Computed values

Q: What does PET-MAD-S 1.6 (machine-learned potential) give for Li6MoO6 [R-3, rhombohedral]?
A: The unit cell volume (hexagonal axes, Z = 3) is 377.5 Å³ and the volume per atom is 9.681 Å³.

Q: What does DFT (PBE) give for RuSi [Pnma]?
A: The unit cell volume is 109.2 Å³, the number of atoms in the cell is 8 and the volume per atom is 13.65 Å³.

Task: estimate the vdW-DF-C09 result for Re2NiSn3 [Cmmm].
Answer: volume of the conventional unit cell 233.5 Å³ and number of formula units Z 2

Q: What does SevenNet-l3i5 (machine-learned potential) give for YTaO4 [P-4m2]?
A: The unit cell volume is 69.70 Å³ and the number of formula units Z is 1.

Q: What does DFT (r2SCAN) give for K4NaHg3F12 [Im-3m, cubic]?
A: The conventional cell volume (Z = 2) is 700.4 Å³.

Q: What does DFT (r2SCAN) give for CaInF6 [Fm-3m]?
A: The conventional cell volume (32 atoms) is 645.5 Å³.

Task: estimate the revPBE result for TlAlSb2 [P-4m2, tetragonal].
Answer: unit-cell volume (4 atoms) 139.5 Å³ and volume per atom 34.88 Å³

Task: estimate the MACE-MPA-0 (machine-learned potential) result for TiVO4 [Pmn21, orthorhombic].
Answer: unit cell volume 126.6 Å³ and number of atoms in the cell 12

Task: estimate the DFT (PBE) result for GdCuAs2 [P4/nmm].
Answer: volume of the conventional unit cell (Z = 2) 154.0 Å³ and volume per atom 19.26 Å³

Task: estimate the PET-OMat-S (machine-learned potential) result for zincblende iron mononitride [F-43m, cubic].
Answer: cell volume V (8 atoms) 75.41 Å³

Q: What does r²SCAN+rVV10 give for AlCrO3 [R-3]?
A: The unit cell volume (hexagonal axes) is 270.9 Å³ and the number of formula units Z is 6.

Q: What does DFT (r2SCAN) give for Li2CaAmH6 [Fm-3m]?
A: The unit cell volume (Z = 4) is 390.8 Å³ and the volume per atom is 9.770 Å³.

Task: estimate the DFT (r2SCAN) result for Cu2MnAl Heusler alloy.
Answer: conventional cell volume 206.1 Å³ and number of formula units Z 4

Q: What does PET-MAD-S 1.6 (machine-learned potential) give for Sn3SSe2 [Immm, orthorhombic]?
A: The cell volume V (Z = 2) is 318.3 Å³.

Q: What does mBEEF give for Cs3SeO4H [P-43m, cubic]?
A: The unit cell volume (Z = 1) is 237.6 Å³ and the volume per atom is 26.40 Å³.

Q: What does SevenNet-l3i5 (machine-learned potential) give for Sc4PdAu3Ag4 [Imm2, orthorhombic]?
A: The conventional cell volume (24 atoms) is 448.9 Å³.

Q: What does r²SCAN+rVV10 give for RbPd5BiS2 [P4/mmm, tetragonal]?
A: The unit cell volume (Z = 1) is 174.8 Å³.

Task: estimate the DFT (r2SCAN) result for MgAg2SiS4 [I-42m, tetragonal].
Answer: cell volume V (16 atoms) 345.8 Å³

Q: What does PET-OMAD-S (machine-learned potential) give for PtTe2 [Fd-3m]?
A: The unit-cell volume is 1318 Å³ and the number of formula units Z is 16.

Q: What does OFR2 give for bismuth oxysulphide [Fmmm, orthorhombic]?
A: The conventional cell volume (Z = 4) is 348.5 Å³.

Task: estimate the DFT (r2SCAN) result for BaRuO4Cl [P-1, triclinic].
Answer: conventional cell volume 300.3 Å³ and number of atoms in the cell 14

Task: estimate the CHGNet 0.3.0 (machine-learned potential) result for Ba2NdSbO6 [R-3].
Answer: unit-cell volume (hexagonal axes) 489.0 Å³ and number of atoms in the cell 30

Q: What does vdW-DF-cx give for MgGe3Zn2O6 [P3m1, trigonal]?
A: The unit cell volume is 171.1 Å³ and the number of formula units Z is 1.

Task: estimate the PET-OMat-S (machine-learned potential) result for Sc2InAlN4 [P4mm, tetragonal].
Answer: cell volume V 90.31 Å³ and number of formula units Z 1

Q: What does SevenNet-0 (machine-learned potential) give for MgHfSi2O7 [C2, monoclinic]?
A: The volume of the unit cell is 258.6 Å³ and the number of atoms in the cell is 22.

Q: What does optB86b-vdW give for NaSiO2(OH) [P1, triclinic]?
A: The cell volume V is 140.2 Å³, the number of atoms in the cell is 12 and the volume per atom is 11.68 Å³.

Q: What does DFT (r2SCAN) give for CaBe3O4 [Ama2]?
A: The unit cell volume is 307.8 Å³, the number of atoms in the cell is 32 and the volume per atom is 9.620 Å³.

Q: What does SCAN give for KInO2 [R-3m, rhombohedral]?
A: The unit cell volume (hexagonal axes, Z = 3) is 173.3 Å³.

Q: What does r²SCAN+rVV10 give for Co3IrTe8 [C2/m]?
A: The cell volume V (Z = 2) is 552.5 Å³.

Q: What does DFT (LDA) give for Pb4Sb2S5Te2 [R-3m, rhombohedral]?
A: The unit cell volume (hexagonal axes, Z = 3) is 1031 Å³.

Q: What does DFT (PBEsol) give for wurtzite ZnTe [P63mc]?
A: The unit-cell volume is 111.8 Å³ and the number of atoms in the cell is 4.

Task: estimate the DFT (LDA) result for B1 caesium fluoride.
Answer: unit cell volume (Z = 4) 196.8 Å³